Simulation summary

| compound | symmetry | theory | result |
|---|---|---|---|
| ScPdB | Fmmm | r2SCAN | unit cell volume (Z = 32) 1281 Å³ |
| Mo3Pt5 | Cmmm | PET-OMAD-S (machine-learned potential) | volume of the unit cell 238.7 Å³; number of atoms in the cell 16; volume per atom 14.92 Å³ |
| Cr-Mn-Al compound CrMnAl | I4mm, no. 107 | r2SCAN | unit cell volume (6 atoms) 84.30 Å³ |
| Zr4CoNi3Si4 (zirconium cobalt nickel silicide) | Pm, no. 6 | PET-OMat-S (machine-learned potential) | unit cell volume 179.8 Å³; number of atoms in the cell 12 |
| Fe-Co-Ni compound FeCo2Ni5 | Cmmm, no. 65 | PBEsol | unit-cell volume (Z = 2) 167.8 Å³ |
| Cd2La3In | P4/mmm | r2SCAN+rVV10 | unit cell volume (6 atoms) 180.3 Å³ |
| AgPtTe4 (silver platinum telluride) | P2/m, no. 10 | r2SCAN+rVV10 | unit cell volume (6 atoms) 155.3 Å³ |
| chalcopyrite TlCuS2 | - | r2SCAN+rVV10 | unit cell volume 351.0 Å³; number of atoms in the cell 16 |